Computed values

crystal  space group  functional  result
CsRbTlInO4  P2/m, #10  r2SCAN+D3(BJ)  conventional cell volume (Z = 1) 133.6 Å³
NbAs  I4_1md, #109  PET-OMAD-S (machine-learned potential)  conventional cell volume (8 atoms) 137.6 Å³
RbK2I3  P-3m1, #164  DFT (r2SCAN)  conventional cell volume (Z = 1) 279.3 Å³
1H-CaAlSi  P-6m2  DFT (r2SCAN)  conventional cell volume 66.93 Å³; number of formula units Z 1; volume per atom 22.31 Å³
Rb2MoS4  Pnma, #62  r2SCAN+rVV10  conventional cell volume 826.6 Å³; number of formula units Z 4; volume per atom 29.52 Å³
BiNbO4  I4_1/a, #88  DFT (r2SCAN)  conventional cell volume (24 atoms) 321.3 Å³; volume per atom 13.39 Å³
Mo2Cr3C2  C2/m, #12  r2SCAN+rVV10  conventional cell volume (14 atoms) 145.2 Å³
BaPbSe2  P63/mmc  MACE-MPA-0 (machine-learned potential)  conventional cell volume (Z = 2) 268.8 Å³; volume per atom 33.60 Å³